Simulation summary

1. RbB$_{2}$PO$_{6}$ (Pna2$_{1}$): DFT-r2SCAN volumetric mass density 2.92 g cm⁻³, signed distance to the hull of all other phases (positive above) 2 meV per atom, cohesive energy per atom 5.88 eV/atom
2. Cu2Ga2SSe3 (C2): DFT-r2SCAN (remark: without LO-TO splitting) highest Γ-point phonon frequency 327 cm⁻¹
3. WFeRhIr (I$\bar{4}$m2): DFT-r2SCAN Drude plasma frequency 5.71 eV, RMS Fermi velocity 5.81 ×10⁵ m/s, ρλ 9.40 ×10⁻¹⁶ Ω m², smallest principal plasma frequency 5.66 eV, ω$_{p}$,max 5.83 eV, resistivity scaling figure of merit ρλ for the best axis 9.36 ×10⁻¹⁶ Ω m²
4. Pnma YScO3(110) on P63/mmc WS2(0001): r2SCAN+rVV10 interface separation energy 0.39 J/m^2, minimum interfacial distance 2.99 angstrom, interface dipole barrier -0.16 eV
5. SrP$_{2}$O$_{6}$ (P2$_{1}$/c): r2SCAN0 calculated band-gap energy 8.72 eV [experimental value: SrP2O6 (amorphous): optical gap = 6.8 eV (metaphosphate glass, thin sample, edge at 180 nm, VUV transmission edge)]
6. NiSb$_{2}$F$_{12}$ (P$\bar{1}$): r2SCAN+U+rVV10 rigidity modulus 21.5 GPa, Young's modulus of elasticity 52.2 GPa, Poisson's ratio (μ) 0.21, volumetric mass density 4.66 g cm⁻³, hydrostatic bulk modulus 29.2 GPa, elastic anisotropy (universal index) 0.45
7. CdIr2Sn2 (P-3m1), +2% biaxial strain in the (0001) plane: HISS lowest Γ-point phonon frequency excluding acoustic modes (imaginary reported as negative) 72.58 cm⁻¹
8. CaCu$_{5}$ (P6/mmm): DFT-r2SCAN mean Bader atomic volume of calcium 13.2 Å^3, mean Bader atomic volume of copper 15.1 Å^3
9. ordered AlSb$_{0.5}$As$_{0.5}$ (P4/mmm), +2.4% uniaxial strain along [110], other dimensions held: TM (remark: doubtful) strain-induced change in total energy 5.383 meV per atom
10. InNbS$_{2}$ (P$\bar{6}$m2): DFT-r2SCAN volume-specific absorption cross-section σ$_{abs}$/V of a small sphere in H₂O (400–700 nm) 14 μm²/μm³, volume-specific absorption cross-section σ$_{abs}$/V of a small sphere in H₂O (700–1350 nm) 8.9 μm²/μm³
11. C$_{14}$H$_{18}$BrNO$_{4}$S (P2$_{1}$): r2SCAN + SOC spin-splitting energy ΔE (VB) 14 meV, valence-band spin-splitting coefficient α 0.10 eV Å, conduction-band spin splitting 0.00 meV
12. Sr$_{2}$CaPN (P4/mmm), n-type carriers: r2SCAN + SOC (remark: The undoped crystal's own electrons and holes change the coefficient by 10 μV/K or more up to 10¹⁸ per cm³ at 900 K, and the second set's often at heavier doping and lower temperature too. Those values hang on the gap, and on giving electrons and holes the same relaxation time. r2SCAN usually makes a gap too narrow. HSE06 gives these bands a gap of 1.06 eV) thermoelectric power at 900 K and a carrier density of 1e+18 cm⁻³ -310 uV/K, thermoelectric power at 900 K and a carrier density of 1e+19 cm⁻³ -310 uV/K, thermoelectric power at 900 K and a carrier density of 1e+20 cm⁻³ -162 uV/K
13. InF (P4/nmm): r2SCAN+rVV10 (remark: has imaginary modes; without LO-TO splitting) highest Γ-point phonon frequency 261 cm⁻¹
14. SnVI$_{4}$ (C2/m): DFT-HSE06 calculated 1L band gap 2.72 eV
15. ML WSSe (S side down) in contact with Ni (111): r2SCAN+rVV10 with HSE06 band edges (remark: this method failed a lab check: a barrier's change between two contacts, against spectra) electron barrier height 0.717 eV, hole barrier height 1.213 eV
16. CsK2BiF6 (R3), on the lattice of CsRb2BiF6: PET-MAD-S 1.6 (machine-learned potential) lowest Γ-point phonon frequency excluding acoustic modes (imaginary reported as negative) 48.87 cm⁻¹
17. Rb2NaHfOF5 (I4mm): DFT-r2SCAN cohesive energy per atom with spin-orbit coupling (SOC) 4.97 eV/atom
18. KCu(CO$_{3}$)F (Pmc2$_{1}$): DFT-r2SCAN upper limit of the energy barrier to polarisation reversal 95.3 meV per atom, polar well depth ΔE per atom (upper bound) 76.5 meV per atom, excess energy of the non-polar reference phase over the polar crystal 76.5 meV per atom
19. Cs$_{3}$Mo$_{2}$N$_{5}$ (R$\bar{3}$c), temperature: 300: Boltzmann equation in r2SCAN orientation-averaged phonon thermal conductivity at 300 K from r²SCAN Boltzmann transport calculations 0.82 W m-1 K-1, lattice thermal conductivity along the least conductive direction at 300 K (BTE, r2SCAN) 0.62 W m-1 K-1, lattice thermal conductivity anisotropy ratio κ$_{max}$/κ$_{min}$ at 300 K (BTE, r2SCAN) 1.99, mean relative phonon linewidth at 300 K (r2SCAN) 5.6 %, relative coherence contribution to the lattice thermal conductivity at 300 K (r2SCAN) 47 %
20. Rh$_{2}$InSn$_{3}$ (Fmm2): DFT-HSE06 mean density of states in a window of roughly ±0.4 eV centred on E$_{F}$ 0.360 states/eV per atom, maximum zone-centre vibrational frequency of the computational cell 231.8 cm⁻¹, mixing energy relative to RhSn$_{2}$ and RhIn$_{2}$ in the I4/mcm structure -1.148 meV per atom
21. ordered InAs$_{0.5}$Sb$_{0.5}$ (Pmc2$_{1}$): DFT-r2SCAN calculated E$_{LUMO}$ − E$_{HOMO}$ 0.000 eV
22. film of Hf (0001) on HfO$_{2}$ (101) (tetragonal zirconia type): r2SCAN+rVV10 (remark: this method failed a lab check: a work of adhesion's change between two substrates) work of interfacial separation per unit area 2.28 J/m^2, work of adhesion (limited to the metal's work of cohesion) 2.28 J/m^2, angle of contact 86.9 °
23. Pd$_{4}$AuSb (C2/m): DFT-r2SCAN EFG V$_{zz}$ (Sb) 11.6 ×10²¹ V/m², asymmetry parameter η of the Sb EFG tensor 0.51, modulus of the antimony nuclear quadrupole coupling e²Qq/h 152 MHz, maximum antimony nuclear quadrupole resonance (NQR) frequency 43.7 MHz
24. La$_{3}$YP$_{4}$ (Cmmm): r2SCAN+rVV10 wavelength at the reflectance minimum 490 nm, reflectance at the dip 30 %